Calculations on MgMoN2 (P6_3/mmc) with r2SCAN+rVV10 yield an E_form of -1.1 eV/atom.
Calculations on interstitial H in Ag2HgGeTe2S2 (C2) with r2SCAN+rVV10, against HSE06's band edges yield a formation energy of H_i⁺ at the VBM of 0.61 eV.
Calculations on a Cd self-interstitial in Cd2ZnTe3 (Cc) with r2SCAN+rVV10 with HSE06 band edges (remark: further charges may be stable) yield an unpaired electron count at charge +2 of 0.00, an unpaired electron count at charge +1 of 1 and an unpaired electron count at charge 0 of 0.00.
Calculations on RbLiY2Se4 (Cmcm) with r2SCAN+rVV10 yield a density-of-states mass of conduction electrons of 0.71 m0, a conduction-band effective DOS at room temperature of 1.5e+19 per cm³, a ΔE to next CB of 0.00 eV, a valence-band hole effective mass of 1.1 m0, a hole DOS mass mdh of 1.8 m0 and a valence band effective density of states Nv at room temperature of 5.9e+19 per cm³.
Calculations on ilmenite NaSbO3 (R-3) with r2SCAN yield a ρ of 4.95 g/cm^3 and an E_coh of 4.19 eV/atom. In experiments on NaSbO3 (R-3), the density is 4.82 g/cm³ (brizziite, specific gravity).
With r2SCAN, we obtain for CeTi2O6 (C2/c) a hole mass 2° off the ab-plane normal of 2.4 m0, a hole effective mass along the b axis of 5.0 m0 and a mh* (2° from a) of 5.2 m0.
With r2SCAN+rVV10, we obtain for C16H14Cl2N2O2 (P-1) a ratio of bulk to shear moduli (K/G) of 2.38, a longitudinal sound velocity vL of 3.75 km/s, a shear-wave speed cs of 1.94 km/s, an average acoustic velocity of 2.18 km/s, a θ_Debye of 305 K and a theoretical minimum κL of 0.94 W m⁻¹ K⁻¹.
With r2SCAN+rVV10, we obtain for the Cs2NiTe2(201) surface (Cmmm) (spin-unpolarized) a surface energy of 0.3 J/m2.
Calculations on a V(100)/TiN(100) junction, coincidence cell 2 with r2SCAN+rVV10 yield a work of interfacial separation of 2.71 J/m2, a shortest interatomic distance across the interface of 2.03 Å and a contact potential difference Φ(V) − Φ(TiN) of 0.945 eV.
Calculations on FrCr5S8 (C2/m) with r2SCAN yield a net spin moment of 0.0 μB/atom.
With PBEsol, we obtain for AlBP2 (Cm) a volume of 16 A^3/atom.
Calculations on electrons in GeSb2Te4 (R3m) with r2SCAN + SOC (remark: The undoped crystal's own electrons and holes change the coefficient by 10 μV/K or more up to 10¹⁹ per cm³ at 300 K, up to 10²⁰ at 600 K and up to 10²⁰ at 900 K, and the second set's often at heavier doping and lower temperature too. Those values, of which some even have their sign reversed, hang on the overlap, and on giving electrons and holes the same relaxation time. r2SCAN can close a real gap. HSE06 gives these bands no gap) yield a largest ratio of power factor to scattering time at room temperature of 18 ×10¹⁰ W/(m K² s), a largest ratio of power factor to scattering time at 600 K of 35 ×10¹⁰ W/(m K² s) and a largest ratio of power factor to scattering time at 900 K of 45 ×10¹⁰ W/(m K² s).